AM05 run on TiCrNiAl [F-43m, cubic] finished: cell volume (Z = 4) = 203.9 Å³
PET-OMat-S (machine-learned potential) run on HfCrN₂ [P3m1, trigonal] finished: unit cell volume (4 atoms) = 51.03 Å³, volume per atom = 12.76 Å³
r2SCAN run on Ti₂Pt₂In [P4/mbm, tetragonal] finished: unit cell volume = 171.0 Å³, number of formula units Z = 2, volume per atom = 17.10 Å³
rigid-ion Morse (force field) run on Sn3SiO8 [Cmmm] finished: conventional cell volume = 263.7 Å³, number of atoms in the cell = 24
r2SCAN run on Pt5SbSe3 [P21] finished: unit-cell volume (Z = 2) = 349.7 Å³
r2SCAN+rVV10 run on Cs₃KPo₂O₆ [P-3m1, trigonal] finished: unit cell volume = 297.1 Å³, number of atoms in the cell = 12
r2SCAN+U run on CaNiF₆ [R-3, rhombohedral] finished: unit cell volume (hexagonal axes, Z = 3) = 306.7 Å³
PBEsol run on Cd2SeTe [P-3m1] finished: volume of the unit cell = 296.0 Å³, number of formula units Z = 3
r2SCAN run on Hf₃Si₂ [P4/mbm, tetragonal] finished: unit cell volume (Z = 2) = 179.3 Å³
PBEsol run on SrZn2As2 [P-3m1] finished: unit cell volume = 109.4 Å³, number of atoms in the cell = 5, volume per atom = 21.88 Å³
r2SCAN run on Fe₃CuN [Pm-3m, cubic] finished: unit cell volume (5 atoms) = 54.20 Å³
PBEsol run on CdHg₂Zn₃S₆ [Pmm2, orthorhombic] finished: unit-cell volume (Z = 1) = 263.9 Å³
CAM-B3LYP run on BaSbAsBi [Cm] finished: unit-cell volume (16 atoms) = 569.9 Å³
LDA run on MgCdSe2 [I41/amd] finished: cell volume V = 336.0 Å³, number of formula units Z = 4
PBE run on HfZrO₄ [I4₁/a, tetragonal] finished: unit-cell volume (24 atoms) = 274.5 Å³
PBE run on ZrRh₂Te [P4/nmm, tetragonal] finished: unit cell volume = 173.0 Å³, number of formula units Z = 2
r2SCAN run on Mn5Ru [Cmmm] (remark: doubtful: it relaxed to a cell whose proportions differ from the given one's by over 8%) finished: volume of the conventional unit cell (12 atoms) = 162.3 Å³
r2SCAN+D3(BJ) run on C₂H₆Br₅SeTa [Cmc2₁, orthorhombic] finished: cell volume = 1189 Å³, number of formula units Z = 4
HSE06 run on HCoOCl [P6₃mc, hexagonal] finished: unit cell volume (8 atoms) = 103.8 Å³
PBEsol run on IrPd₈ [I4/mmm, tetragonal] finished: unit-cell volume (Z = 2) = 260.3 Å³, volume per atom = 14.46 Å³
PBE0 run on Sr(NO3)2 [Pa-3] finished: volume of the conventional unit cell (36 atoms) = 482.8 Å³, volume per atom = 13.41 Å³
HSE06 run on CsAuS₃ [C2/c, monoclinic] finished: unit-cell volume = 658.0 Å³, number of formula units Z = 4, volume per atom = 32.90 Å³
MACE-MPA-0 (machine-learned potential) run on Sc₂TaNbO₈ [P2, monoclinic] finished: unit cell volume = 144.2 Å³, number of atoms in the cell = 12, volume per atom = 12.02 Å³
r2SCAN run on SiSn [P63mc] finished: unit cell volume = 108.7 Å³, number of formula units Z = 2, volume per atom = 27.16 Å³